Computed values

r²SCAN+rVV10 predicts that C17H14BrFO2S in P-1 has an energy above hull of 232 meV/atom, a cohesive energy of 5.00 eV/atom and a density of 1.76 g/cm³.
r²SCAN+rVV10 gives C8H10CuN4O6 in P-1 an energy above hull of 153 meV/atom, a cohesive energy of 4.84 eV/atom and a density of 2.02 g/cm³.
r²SCAN+rVV10 gives KLiAg2Cl4 in I222 an energy above hull of 24 meV/atom, a cohesive energy of 3.18 eV/atom and a density of 3.63 g/cm³.
r²SCAN+U predicts that SrNiF4 in Cmcm has an energy above hull of 54 meV/atom and a density of 4.50 g/cm³.
r²SCAN+U gives Li4Co3Ti3Sn2O16 in Cm an energy above hull of 61 meV/atom, a density of 4.92 g/cm³ and a formation energy with spin-orbit coupling of -2.273 eV/atom.
Experiment gives K2SnAs2S6 (phase not stated) a density of 3.18 g/cm³ (calculated from X-ray cell). r²SCAN+rVV10 predicts that K2SnAs2S6 in P-3 has an energy above hull of 0.0 meV/atom, a cohesive energy of 3.46 eV/atom, a density of 3.23 g/cm³ and a formation energy with spin-orbit coupling of -0.741 eV/atom.
r2SCAN predicts that Ac(SeO3)Cl in Pnma has an energy above hull of 29 meV/atom, a cohesive energy of 4.88 eV/atom, a density of 4.74 g/cm³ and a formation energy with spin-orbit coupling of -2.229 eV/atom.
r²SCAN+rVV10 predicts that C13H9BrN2 in P-1 has an energy above hull of 334 meV/atom, a cohesive energy of 5.19 eV/atom and a density of 1.68 g/cm³.
r²SCAN+U+rVV10 gives RbCoBr2F in P21/m an energy above hull of 67 meV/atom and a density of 4.36 g/cm³.
r2SCAN predicts that PbBiSbO6 in P-31c has an energy above hull of 37 meV/atom, a cohesive energy of 4.04 eV/atom, a density of 8.20 g/cm³ and a formation energy with spin-orbit coupling of -1.203 eV/atom.
r²SCAN+U gives CrTiO4 in P2/c an energy above hull of 67 meV/atom and a density of 4.61 g/cm³.
r2SCAN gives RbTmBeS3 in Cmcm (remark: 4f levels left out) an energy above hull of 22 meV/atom and a density of 4.14 g/cm³.
r2SCAN gives Ba3MoN4 in Pbca an energy above hull of 0.0 meV/atom, a cohesive energy of 4.95 eV/atom and a density of 5.44 g/cm³.
r²SCAN+rVV10 predicts that Sb2C4O5F12 in C2/c has an energy above hull of 175 meV/atom, a cohesive energy of 4.48 eV/atom, a density of 3.21 g/cm³ and a formation energy with spin-orbit coupling of -1.812 eV/atom.
r²SCAN+rVV10 gives Sr4BiI5 in C2/m an energy above hull of 7 meV/atom, a cohesive energy of 3.52 eV/atom, a density of 4.51 g/cm³ and a formation energy with spin-orbit coupling of -1.743 eV/atom.
r2SCAN gives Ca3La2Y2 in Cmmm an energy above hull of 63 meV/atom, a cohesive energy of 3.13 eV/atom and a density of 3.52 g/cm³.